crystal, space group, case, functional, Seebeck coefficient at 900 K (doping 1e+18 per cm³) [μV/K], Seebeck coefficient at 900 K (doping 1e+19 per cm³) [μV/K], Seebeck coefficient at 900 K (doping 1e+20 per cm³) [μV/K], Seebeck coefficient at 900 K (doping 1e+21 per cm³) [μV/K]
SrSc2O4, Pnma, holes, HSE06+SOC, 799, 601, 403, 209